Calculations on MnPd$_{5}$Si (space group P4/mmm, #123) with r2SCAN meta-GGA yield an E$_{f}$ of -0.54 eV/atom. Calculations on Sr2ZnGa (space group Fm-3m) with r2SCAN meta-GGA yield an E$_{f}$ of -0.29 eV/atom. Calculations on fcc Al with r2SCAN meta-GGA yield an E$_{f}$ of 0.00 eV/atom. Calculations on Ag2Co6CuIrAl6 (space group I4mm) with r2SCAN meta-GGA yield an E$_{f}$ of -0.08 eV/atom. Calculations on SnPd$_{3}$Te$_{2}$Se$_{6}$ (space group P1, #1) with r2SCAN meta-GGA yield an E$_{f}$ of -0.33 eV/atom. With r2SCAN meta-GGA, we obtain for Zr$_{2}$Si$_{2}$SeS (space group P4mm, #99) an E$_{f}$ of -1.27 eV/atom. With r2SCAN meta-GGA, we obtain for Ni$_{5}$AlSe$_{8}$ (space group F$\bar{4}$3m, #216) an E$_{f}$ of -0.44 eV/atom. When LaB6 (Pm-3m) is measured, the formation enthalpy is -400 kJ/mol (cubic hexaboride). With MS0, we obtain for LaB$_{6}$ (space group Pm$\bar{3}$m, #221) an E$_{f}$ of -0.56 eV/atom. Calculations on Ba2Au3SnSb4 (space group P-4m2) with r2SCAN+rVV10 yield an E$_{f}$ of -0.58 eV/atom. Calculations on ZnV$_{2}$O$_{2}$F$_{8}$ (space group P$\bar{1}$, #2) with r2SCAN+rVV10 yield an E$_{f}$ of -2.84 eV/atom. With r2SCAN meta-GGA, we obtain for Ca$_{2}$CoCu$_{3}$Ge$_{4}$ (space group P$\bar{4}$m2, #115) an E$_{f}$ of -0.36 eV/atom. With r2SCAN meta-GGA, we obtain for NbMn$_{6}$Ge$_{6}$ (space group P6/mmm, #191) an E$_{f}$ of -0.19 eV/atom. With DFT-LDA, we obtain for CdGa$_{2}$Se$_{4}$ (space group P$\bar{4}$2m, #111) an E$_{f}$ of -0.57 eV/atom. Calculations on Ag$_{2}$ZnBr$_{4}$ (space group I$\bar{4}$, #82) with SevenNet-l3i5 (machine-learned potential) yield an E$_{f}$ of -0.68 eV/atom. With r2SCAN meta-GGA, we obtain for Sr$_{10}$Mg$_{5}$W$_{3}$Mo$_{2}$O$_{30}$ (space group I4/m, #87) an E$_{f}$ of -2.97 eV/atom. Calculations on CaScPd$_{2}$ (space group Fm$\bar{3}$m, #225) with r2SCAN meta-GGA yield an E$_{f}$ of -0.73 eV/atom.